compound & space group & method & result \\
\hline
InGaAsSb & P3m1 & PBE & cell volume 119.6 Å³; number of atoms in the cell 4 \\
BaZrO2Se & P4/mmm, no. 123 & LDA & conventional cell volume (5 atoms) 94.15 Å³ \\
In14CrGe6S28 & P1, no. 1 & r2SCANh & unit cell volume (49 atoms) 1150 Å³ \\
wurtzite MgO & P6_3mc, no. 186 & SevenNet-0 (machine-learned potential) & unit-cell volume (Z = 2) 48.97 Å³ \\
Ti6CuSn2 & P-62m & MACE-MPA-0 (machine-learned potential) & unit cell volume 159.6 Å³; number of atoms in the cell 9 \\
intermetallic Zr2Bi & I4/mmm, no. 139 & PBE & volume of the conventional unit cell 288.6 Å³; number of formula units Z 4 \\
strontium hafnium titanium oxide Sr3HfTiO7 & I4mm, no. 107 & SevenNet-l3i5 (machine-learned potential) & volume of the conventional unit cell 340.6 Å³; number of atoms in the cell 24 \\
KNa2AuSe2 & Pnnm & PBEsol & unit cell volume 315.8 Å³; number of atoms in the cell 12 \\
zinc blende HgTe & - & MACE-MPA-0 (machine-learned potential) & cell volume 296.6 Å³; number of formula units Z 4 \\
NiAs-type AlP & - & PET-MAD-S 1.6 (machine-learned potential) & volume of the conventional unit cell 64.12 Å³; number of formula units Z 2; volume per atom 16.03 Å³ \\
vanadium platinum selenide VPt3Se8 & P-3m1, no. 164 & PBE+D3(BJ) & unit cell volume (12 atoms) 240.1 Å³; volume per atom 20.01 Å³ \\
cesium lithium indium chloride Cs2LiInCl6 & P4/mmm, no. 123 & PET-OMat-S (machine-learned potential) & unit-cell volume (10 atoms) 306.2 Å³ \\
intermetallic TaW3Mo2 & Amm2, no. 38 & PBEsol & volume of the unit cell 190.2 Å³; number of formula units Z 2 \\
Cu6SeS5 & P3m1 & PET-MAD-S 1.6 (machine-learned potential) & unit-cell volume (12 atoms) 207.1 Å³ \\
indium gallium nitride InGa2N3 & P3m1, no. 156 & PBEsol & cell volume V 77.62 Å³; number of atoms in the cell 6; volume per atom 12.94 Å³ \\
barium strontium germanide Ba4SrGe3 & I4/mcm, no. 140 & PBEsol & volume of the conventional unit cell 1132 Å³; number of atoms in the cell 32 \\
intermetallic Hf2NiIr5 & Pbam, no. 55 & r2SCAN & cell volume V (Z = 2) 239.2 Å³ \\
intermetallic BaMg3La2 & P4/mmm, no. 123 & r2SCAN & volume of the unit cell (6 atoms) 208.0 Å³ \\
cerium iron tin hydride CeFeSnH2 & Cmcm, no. 63 & r2SCAN & volume of the conventional unit cell (20 atoms) 299.6 Å³; volume per atom 14.98 Å³ \\
tantalum nickel silicide TaNiSi & F-43m, no. 216 & PET-OMat-S (machine-learned potential) & cell volume 181.0 Å³; number of formula units Z 4 \\
tantalum silver aluminum germanide TaAg2Al2Ge & I4/mmm, no. 139 & PBEsol & conventional cell volume (24 atoms) 397.1 Å³; volume per atom 16.54 Å³ \\
tungsten iron phosphide WFeP & P2_1/m, no. 11 & r2SCAN & volume of the conventional unit cell 215.1 Å³; number of formula units Z 6 \\
vanadium lead sulfide VPbS2 & P6_3/mmc, no. 194 & rev-vdW-DF2 & unit-cell volume 164.5 Å³; number of atoms in the cell 8; volume per atom 20.56 Å³ \\
gadolinium gold germanide Gd2AuGe6 & C2/m, no. 12 & r2SCAN & cell volume V 743.4 Å³; number of formula units Z 4; volume per atom 20.65 Å³ \\
Au2TeS & Cmc2_1, no. 36 & PET-OMAD-S (machine-learned potential) & unit cell volume 380.8 Å³; number of atoms in the cell 16 \\
GeSi2O6 & C2, no. 5 & rVV10 & volume of the unit cell 233.2 Å³; number of atoms in the cell 18; volume per atom 12.95 Å³ \\
Mo3WS12 & P4 & rVV10 & unit cell volume 393.4 Å³; number of formula units Z 1; volume per atom 24.59 Å³ \\
intermetallic TaNb5W & Cm, no. 8 & r2SCAN & unit cell volume 247.1 Å³; number of formula units Z 2; volume per atom 17.65 Å³ \\
Lu4Ir2AgAuC2 & I4/mmm, no. 139 & HISS & volume of the conventional unit cell 363.0 Å³; number of atoms in the cell 20; volume per atom 18.15 Å³ \\
L12 NbZn3 & - & N12 & unit cell volume (Z = 1) 59.21 Å³; volume per atom 14.80 Å³ \\
Tl3SbSe3 & R3m, no. 160 & PET-OMAD-S (machine-learned potential) & unit cell volume (hexagonal axes) 605.6 Å³; number of formula units Z 3; volume per atom 28.84 Å³ \\
intermetallic RuIr2Sn7 & I4/mmm, no. 139 & r2SCAN & cell volume (Z = 4) 833.6 Å³ \\